Simulation summary

With r²SCAN+SOC, we obtain for conduction electrons in GeP₂S₆ (R3, #146) (remark: The undoped crystal's own electrons and holes change the coefficient by 10 μV/K or more up to 10¹⁸ per cm³ at 900 K, and the second set's often at heavier doping and lower temperature too. Those values hang on the gap, and on giving electrons and holes the same relaxation time. r2SCAN usually makes a gap too narrow. HSE06 gives these bands a gap of 1.79 eV) a thermopower at room temperature for a doping level of 1e+18 cm⁻³ of -422 uV/K, a thermopower at room temperature for a doping level of 1e+19 cm⁻³ of -245 uV/K, a thermopower at room temperature for a doping level of 1e+20 cm⁻³ of -163 uV/K and a thermopower at room temperature for a doping level of 1e+21 cm⁻³ of -78 uV/K.
Calculations on La₈Sn₅Te (I4̄, #82) with r2SCAN yield a mean Bader charge on lanthanum atoms of 1.33 e, a mean Bader charge on tin atoms of -1.85 e and a mean Bader charge on tellurium atoms of -1.45 e.
Calculations on PdCoO₂(011̄2) (R3̄m) grown on GaN(110) (F4̄3m) with r²SCAN+rVV10 yield a shortest nearest-neighbor distance across the interface of 1.90 Å and an interfacial dipole energy of 0.234 eV.
With r2SCAN, we obtain for CaZr(SO4)3 (R3c) a maximum phonon wavenumber of 1355 1/cm, an average phonon frequency of 502 1/cm, a Debye temp. (from avg. phonon frequency) of 963 K, a width of the largest phonon bandgap of 276 1/cm, a zero-point energy correction of 93.4 meV/atom and a constant-volume specific heat capacity at 298 K of 0.652 J/g·K.
With r²SCAN+rVV10, we obtain for Ca3Fe2O4Cl2 (I4/mmm) a formation energy of -2.45 eV atom⁻¹.
As measured, Bi4Ge3O12 (I-43d) has a = 10.52 Å. With HSE06, we obtain for BGO (Bi₄Ge₃O₁₂) a unit-cell parameter a of 10.606 Å.
With r²SCAN+rVV10, we obtain for CrCu₂Se₄ (I4̄2m, #121) a hydrostatic pressure coefficient of the energy gap of 15.6 meV/GPa, a calculated volume deformation potential of the band gap aV of -0.43 eV, a calculated volume deformation potential of the minimum direct band gap of 0.00 eV and a K of 27.7 GPa.
Calculations on K2MnS2 (Ibam) (+0.75% uniaxial strain along [100]) with PBEsol yield a net magnetization of 1.00 Bohr magnetons per atom.
With r2SCAN, we obtain for GdIrO₃ (Imma, #74) (remark: the magnetic order is undecided) a net magnetization of 0.20 Bohr magnetons per atom.
With r²SCAN+rVV10, we obtain for the Mössbauer signal from 119Sn nuclei in La₄PS₂Sn (P2/m, #10) a δIS (Sn, rel. to CaSnO₃ or SnO₂) of 2.05 mm/s, a Sn Mössbauer ΔEQ of -0.13 mm/s, a principal EFG component Vzz at the Sn site of 1.48 ×10²¹ V/m² and a tin electric field gradient (EFG) asymmetry parameter of 0.76.
With r2SCAN, we obtain for AuNbZr₂ (P4/mmm, #123) a ρ × λ (worst axis) of 11.1 ×10⁻¹⁶ Ω m².
With r²SCAN shifted to the HSE06 gap, we obtain for AgF₆ScSr (P3̄1c, #163) a zero-frequency electronic refractive index of 1.49, an electronic contribution to the dielectric constant of 2.22, an optical constant n at 589 nm of 1.50, a long-wavelength birefringence of 0.016, a birefringence at 589 nm of 0.017 and a νd of 74.
With r²SCAN+rVV10, we obtain for C₆H₆CuN₂O₄ (C2/c, #15) a size of the N NMR quadrupolar coupling CQ of 3.53 MHz and a maximum nitrogen nuclear quadrupole resonance (NQR) frequency of 3.06 MHz.
Calculations on electrons in Ga3VO7 (R3m) with HSE06+SOC (remark: The electrons are so heavy that they may hop rather than move in bands, which the calculation assumes) yield a thermopower at room temperature for a doping level of 1e+18 cm⁻³ of -837 uV/K, a thermopower at room temperature for a doping level of 1e+19 cm⁻³ of -639 uV/K, a thermopower at room temperature for a doping level of 1e+20 cm⁻³ of -441 uV/K and a thermopower at room temperature for a doping level of 1e+21 cm⁻³ of -243 uV/K.
With r2SCAN, we obtain for a (001) slab of Al₃AuSc₄ (P4/mmm, #123) an E_surf of 1.63 J/m².
Calculations on BrCdHO (P6₃mc, #186) (+1.5% (0001) biaxial strain) with PBEsol yield a lowest zone-centre optic mode frequency (negative when imaginary) of 29.45 1/cm, a mean clamped-ion dielectric constant of 4.341, a zero-frequency electronic refractive index (directional average) of 2.083 and an optical anisotropy Δn (ne − no) of -0.090.